PBEsol gives Al₅N₂As₃ (space group Cm) a volume of the unit cell of 334.1 Å³ and a number of formula units Z of 2.
r²SCAN+rVV10 gives Cs2BeSnTe4 (space group Fddd) a unit cell volume (64 atoms) of 2596 Å³.
r²SCAN predicts that Li₂Ti₆O₁₃ (lithium hexatitanate) (space group C2/m) has a unit-cell volume (Z = 2) of 520.4 Å³.
r²SCAN predicts that LaIr₃Ga₂ (space group P6/mmm) has a unit-cell volume of 106.0 Å³ and a number of formula units Z of 1.
PBEsol gives HfZrTiN₃ (space group Imm2) a conventional cell volume (Z = 2) of 131.0 Å³.
r²SCAN predicts that AuAg2S2 (space group I4/mmm) has a volume of the unit cell (Z = 2) of 207.2 Å³.
HSEsol gives LuCu2ScS4 (space group P2/m) a unit cell volume (Z = 1) of 149.4 Å³ and a volume per atom of 18.67 Å³.
r²SCAN predicts that Li₃Ru₂O₆ (space group C2/m) has a unit cell volume of 210.1 Å³ and a number of atoms in the cell of 22.
non-SCC DFTB (tight binding) predicts that B1 carborundum has a volume of the unit cell (8 atoms) of 91.11 Å³.
PET-MAD-S 1.6 (machine-learned potential) gives BaSb (space group P6₃/mmc) a cell volume of 173.8 Å³, a number of atoms in the cell of 4 and a volume per atom of 43.45 Å³.
PBE predicts that MgZnO₂ (space group P3m1) has a cell volume of 48.99 Å³, a number of formula units Z of 1 and a volume per atom of 12.25 Å³.
HSEsol gives Li2SeBr6 (space group P42/mnm) a unit cell volume of 460.4 Å³ and a number of formula units Z of 2.
r²SCAN+U gives Cu₂Co₃O₅ (space group P3m1) a unit-cell volume of 204.4 Å³, a number of formula units Z of 2 and a volume per atom of 10.22 Å³.
PET-OMat-S (machine-learned potential) predicts that RuPt2Ni2Ga5 (space group P4mm) has a volume of the unit cell of 139.0 Å³ and a number of formula units Z of 1.
r²SCAN+rVV10 predicts that Y8PtTe4Se3 (space group R-3m) has a volume of the conventional unit cell (hexagonal axes) of 1284 Å³, a number of atoms in the cell of 48 and a volume per atom of 26.75 Å³.
AM05 gives spinel MgLu₂Se₄ a cell volume (Z = 8) of 1479 Å³.